NiAl(110) on Zr-ended SrZrO3(101) (orthorhombic perovskite structure) / r2SCAN+rVV10 with HSE06 band edges / n-type SBH: 2.06 eV
ZrSi2 on AlGaAs2(110) / r2SCAN with HSE06 band edges (remark: this method failed a lab check: a barrier's change between two contacts on one III–V crystal; this method failed a lab check: a barrier's change between two nitrides or other such compounds on Si or Ge) / n-type SBH: 0.81 eV / p-type SBH: 0.93 eV
CuZn (110) deposited on CeO2 (111) (fluorite type) / r2SCAN+rVV10 with HSE06 band edges / n-type SBH: 0.82 eV
Rb2Se3 (010) contacted by Cr3C2 (001) / r2SCAN+rVV10 with HSE06 band edges (remark: this method failed a lab check: a barrier's change between two metals on one substrate) / n-type SBH: 0.39 eV / p-type SBH: 1.15 eV
Mo (110) deposited on TiO2 (001) (brookite structure) / r2SCAN+rVV10 with HSE06 band edges / n-type SBH: 0.38 eV
Ba3P4 (010) contacted by Ir2P (100) / r2SCAN+rVV10 with HSE06 band edges (remark: this method failed a lab check: a barrier's change between two metals on one substrate) / n-type SBH: 0.641 eV / p-type SBH: 0.429 eV
ML GaS/ZrSiSe interface / r2SCAN+rVV10 with HSE06 band edges (remark: this method failed a lab check: a barrier's change between two contacts, against spectra) / n-type SBH: 1.345 eV / p-type SBH: 1.93 eV
YPb3/Si (111) interface / r2SCAN with HSE06 band edges (remark: this method failed its lab check) / n-type SBH: 0.24 eV / p-type SBH: 0.88 eV
Ta2C on AlN(0001) / r2SCAN with HSE06 band edges (remark: this method failed its lab check) / n-type SBH: 1.69 eV / p-type SBH: 3.92 eV
V2Se9 (110) contacted by Pd (100) / r2SCAN+rVV10 with HSE06 band edges (remark: this method failed a lab check: a barrier's change between two metals on one substrate) / n-type SBH: 0.93 eV / p-type SBH: 0.61 eV
Pt (111) deposited on Ga2O3 (01−12) (corundum structure) / r2SCAN+rVV10 with HSE06 band edges / n-type SBH: 1.77 eV [observed: Pt on Ga2O3 (β): Schottky barrier for electrons = 1.01 eV (single crystal, (-201) face, Richardson plot)]
Na2S (111) contacted by SrSn (010) / r2SCAN+rVV10 with HSE06 band edges (remark: this method failed a lab check: a barrier's change between two metals on one substrate) / n-type SBH: 0.09 eV / p-type SBH: 3.50 eV